Calculations on CsTlVCl$_6$ (space group C2) with r2SCAN+U+rVV10 yield an effective valence band density of states (300 K) of 1.4e+20 per cm³, an energy separation to the next valence band of the same spin of 0.15 eV and an energy spacing ΔE between the α- and β-spin valence-band tops of 0.14 eV.
With r²SCAN, we obtain for La2Ni3Zn2 (space group C2/m) an interband part of Im ε(ω) at a photon energy of 0.5 eV of 75, an interband part of Im ε(ω) at a photon energy of 0.75 eV of 54, an interband part of Im ε(ω) at a photon energy of 1 eV of 37, an interband part of Im ε(ω) at a photon energy of 1.25 eV of 30, an interband part of Im ε(ω) at a photon energy of 1.5 eV of 26 and an interband part of Im ε(ω) at a photon energy of 2 eV of 21.
With r²SCAN, we obtain for CuHf$_2$F$_{11}$ (space group C2/c) a 11 component of the elastic stiffness tensor in Voigt notation of 153 GPa, a 12 component of the elastic stiffness tensor in Voigt notation of 63.6 GPa, a 13 component of the elastic stiffness tensor in Voigt notation of 4.7 GPa, a 22 component of the elastic stiffness tensor in Voigt notation of 206 GPa, a 23 component of the elastic stiffness tensor in Voigt notation of 20.5 GPa and a 33 component of the elastic stiffness tensor in Voigt notation of 107 GPa.
With r2SCAN+U, we obtain for LaMo$_3$(BO$_3$)$_4$ (space group R32) (300 K) a lattice contribution to the thermal conductivity of 3.0 W/(m K), an isotopically pure lattice thermal conductivity of 3.0 W/(m K), a lattice thermal conductivity at a grain size of 100 nm of 2.4 W/(m K), a phonon thermal diffusivity of 1.3 mm²/s, a volumetric heat capacity at constant volume of 2.34 MJ/(m³ K) and a heat-capacity-weighted anharmonic linewidth (% of frequency) of 2.6.
With r²SCAN, we obtain for Ag2InNd (space group #225) a Nd RMS displacement per axis at 0 K of 0.038 Å, an Ag RMS displacement per axis at 0 K of 0.049 Å and an In RMS displacement per axis at 0 K of 0.041 Å.
Calculations on CeIrCoSi2 (space group I-4m2) with DFT-LDA yield a formation energy per atom of -0.9 eV atom⁻¹.
With the RPA on formation and cohesion (on r2SCAN's orbitals), we obtain for Y$_4$RhPt$_6$Ge$_6$ (space group Im-3m) a formation energy E$_f$ at the RPA level of -1.01 eV atom⁻¹ and a RPA cohesive energy of 5.69 eV atom⁻¹.
Calculations on neutral Xe in an interstitial position in BaCa$_6$Mg$_2$ (space group P4/mmm) (36-atom supercell, referenced to the pure elements) with r2SCAN+SOC (remark: doubtful: it includes the strain energy of another functional's geometry) yield a formation energy E$_f$ of 2.2 eV.